Calculated properties

formula & space group & method & remark & result \\
\hline
Mn2Co3In & #65 & PBEsol & another spin order may be lower & net magnetisation per formula unit 8.17 μ_B \\
ZrVF6 & #225 & LDA & other calculations of this phase find no net moment & magnetic moment per formula unit 3.00 μB \\
V2Fe4Ni5Pt & I4mm & r²SCAN & another spin order may be lower & magnetic moment 13.73 μB per formula unit \\
Ba4Cu2ZnMoO10 & Fmm2 & r²SCAN & the magnetic order is undecided & magnetic moment per formula unit 0.70 μB \\
LaY2Pt & Pnma & r²SCAN & - & total magnetic moment per formula unit 0.8 μB \\
Zr2CN & R-3m & r2SCAN+rVV10 & - & total spin moment 0.00 μB/formula unit \\
Cr2Pd6Pt & #69 & r²SCAN & - & M_tot 0.00 μB per formula unit \\
copper metastannate (CuSnO3) & #155 & PBEsol & another spin order may be lower & magnetic moment per formula unit 1.0 μB \\
Cs2SnAs2Se6 & P-3 & vdW-DF3-opt2 & - & magnetic moment 0.00 μB per formula unit \\
BaSc22C17 & #2 & r²SCAN & - & magnetic moment 0.00 μB per formula unit \\
Cs3CoGe2O7 & C2/c & PBE+U & another spin order may be lower & M_tot 4.00 μB per formula unit \\
Li3MgNiO2F3 & #107 & r²SCAN & - & net moment 0.00 μB/formula unit \\
liberite (lithium beryllium silicate) & - & HSE06 & - & net magnetic moment 0.00 μB/formula unit \\
Cs6OSe2 & #225 & r2SCAN+rVV10 & - & magnetic moment per formula unit 0.00 μB \\
RhRu & Pm-3m & HSE06 & another spin order may be lower & magnetic moment 4.15 μB/formula unit \\
NbNi6Te2 & #107 & r²SCAN & - & total magnetic moment 0.00 μB/formula unit \\
TlRh2O4 & #227 & r²SCAN & - & M_tot 0.00 μB per formula unit \\
antifluorite K2Se & Fm-3m & PBE & - & magnetic moment 0.00 μB per formula unit \\
Th2NpO6 & P-3m1 & r2SCAN+U & the magnetic order is undecided & magnetic moment per formula unit 3.00 μB \\
NiBr2 & R-3m & LDA & other calculations of this phase find no net moment & net moment 2.00 μB/formula unit \\
monoclinic tungsten(IV) oxide & - & revTPSS & - & M_tot 0.00 μB per formula unit \\
Lu2Ir2Al & #71 & r²SCAN & - & total magnetic moment 0.00 μB per formula unit \\
Ca2HgPb & #225 & PBE & - & total spin moment 0.00 μB/formula unit \\
Ba2MnFeO6 & P4/mmm & PBEsol & - & net magnetic moment 6.78 μB per formula unit \\
Sc3Ni2 & P4/mbm & r²SCAN & - & total spin moment 0.00 μB per formula unit \\
Ti6NiIn2 & #189 & r²SCAN & - & total spin moment 0.00 μB per formula unit \\
Y2RuIrGa2 & #26 & PBE & - & magnetic moment 0.00 μB/formula unit \\
RhCu2 & #139 & PBE & doubtful & M_tot 0.23 μB per formula unit \\
LaGaO3 & P21/m & r²SCAN & - & total spin moment 0.00 μB/formula unit \\
PrBS3 & Pna21 & PBE & 4f moments left out & total magnetic moment 0.00 μB/formula unit \\
(SOCl2)2(Cl2) & #13 & r2SCAN+D4 & - & magnetic moment per formula unit 0.00 μB \\
β-gallium sesquiselenide & - & r²SCAN & - & net magnetic moment 0.00 μB per formula unit \\